formula & symmetry & theory & SOC-induced valence-band spin splitting [meV] & coefficient α of the SOC-induced valence-band spin splitting [eV Å] & spin splitting of the conduction band [meV] & conduction-band spin-splitting coefficient α [eV Å] \\
\hline
C18H22N4O6 & P-1 & r2SCAN + spin-orbit coupling & 0.00 & 0.00 & 0.00 & 0.00 \\